| formula | symmetry | functional | result |
|---|---|---|---|
| Pr3GaC | Pm-3m | DFT-PBE | volume of the conventional unit cell (5 atoms) 122.1 Å³ |
| silicon dioxide | I4/mmm, tetragonal | DFT-PBEsol | unit cell volume 430.0 Å³; number of formula units Z 8 |
| Ta3WMoAs4 | Cm, monoclinic | DFT-r2SCAN | unit cell volume (18 atoms) 321.1 Å³ |
| NaH4BO4 | Cc | r²SCAN+rVV10 | volume of the conventional unit cell 329.2 Å³; number of formula units Z 4 |
| CuAl4P7 | I4_1/a, tetragonal | r²SCAN+rVV10 | unit-cell volume 961.0 Å³; number of atoms in the cell 48 |
| Cr2AlTaSe6 | R3, rhombohedral | MACE-MPA-0 (machine-learned potential) | unit cell volume (hexagonal axes, Z = 3) 630.0 Å³ |
| LiMgAl3P4 | Pmn2_1, orthorhombic | DFT-r2SCAN | cell volume (18 atoms) 351.0 Å³; volume per atom 19.50 Å³ |
| TiTa2NbN4 | P2/m | PW91 | volume of the conventional unit cell 84.60 Å³; number of atoms in the cell 8; volume per atom 10.58 Å³ |
| PbTb2Te4 | Pnma, orthorhombic | r²SCAN+rVV10 | cell volume 955.1 Å³; number of formula units Z 4 |
| LiBeBO3 | C2221 | DFT-r2SCAN | unit cell volume (24 atoms) 167.3 Å³ |
| Rb2In2As2O | P6_3/mmc, hexagonal | r²SCAN+rVV10 | unit-cell volume (14 atoms) 377.3 Å³; volume per atom 26.95 Å³ |
| Au2In | I4/mcm, tetragonal | DFT (LDA) | conventional cell volume 238.1 Å³; number of atoms in the cell 12 |
| Hf4Al2CN | P-3m1, trigonal | PET-MAD-S 1.6 (machine-learned potential) | unit-cell volume (8 atoms) 128.0 Å³; volume per atom 16.00 Å³ |
| dysprosium(III) iodide | C2/m, monoclinic | rev-vdW-DF2 | cell volume V 673.0 Å³; number of atoms in the cell 16 |
| CsRbBr2F2 | Cmcm, orthorhombic | DFT-r2SCAN | unit cell volume 695.1 Å³; number of atoms in the cell 24; volume per atom 28.96 Å³ |
| CoNi2Cu2Al5 | P4mm, tetragonal | DFT-r2SCAN | cell volume V (Z = 1) 121.4 Å³ |